DFT results

crystal & symmetry & functional & result \\
\hline
GaFeSc & C2/m & r2SCAN & average volume per atom 17 Å^3/atom \\
LaPtCrO6 & P-31c & r2SCAN & energy above the convex hull 104 meV per atom; cohesive energy 5.35 eV per atom; ρ 6.86 g/cm3; spin-orbit-corrected formation energy per atom -2.011 eV per atom \\
SnCo$_2$Y$_2$ & C2/c & r2SCAN & shortest Co–Co distance 2.20 Å; shortest Co–Sn distance 2.68 Å; shortest Y–Co distance 2.93 Å \\
CuHgSI & Pna21 & r2SCAN and r2SCAN+rVV10 & highest infrared-active longitudinal optical mode frequency 352 cm-1 \\